DFT results

According to r²SCAN, LaNiPN (space group P4/nmm) has a quadrupole coupling size (N) of 1.29 MHz and a highest NQR line (N) of 0.967 MHz.
At the r²SCAN level, HfTaCo$_2$H$_6$ (space group Amm2) shows a quadrupole coupling size (Ta) of 280 MHz and a highest NQR line (Ta) of 59.6 MHz.
According to r²SCAN, Y$_3$Pt$_2$AgIn$_3$ (space group P$\bar{6}$2m) has a quadrupole coupling size (In) of 193 MHz and a highest NQR line (In) of 31.7 MHz.
At the r²SCAN level, CaAlO(BO$_3$) (space group Ccc2) shows a quadrupole coupling size (Al) of 5.77 MHz, a highest NQR line (Al) of 1.66 MHz, a field gradient Vzz (B) of 2.64 ×10²¹ V/m², a field gradient's asymmetry (B) of 0.24, a quadrupole coupling size (B) of 2.60 MHz and a highest NQR line (B) of 1.31 MHz.
According to r²SCAN, Ba$_2$CuWO$_6$ (space group I4/mmm) has a quadrupole coupling size (Cu) of 84.0 MHz, a highest NQR line (Cu) of 42.0 MHz, a field gradient Vzz (W) of -16.8 ×10²¹ V/m² and a field gradient's asymmetry (W) of 0.03.
According to r²SCAN, Pd$_6$Cu$_2$Ga (space group Fmmm) has a quadrupole coupling size (Ga) of 6.10 MHz and a highest NQR line (Ga) of 3.10 MHz.
According to r²SCAN, BaZrPt (space group P4/nmm) has a quadrupole coupling size (Zr) of 31.1 MHz and a highest NQR line (Zr) of 9.34 MHz.
According to r²SCAN, Nb$_4$AlB (space group P4/mcc) has a quadrupole coupling size (Al) of 2.93 MHz, a highest NQR line (Al) of 0.878 MHz, a field gradient Vzz (B) of 1.17 ×10²¹ V/m², a field gradient's asymmetry (B) of 0.00, a quadrupole coupling size (B) of 1.15 MHz and a highest NQR line (B) of 0.573 MHz.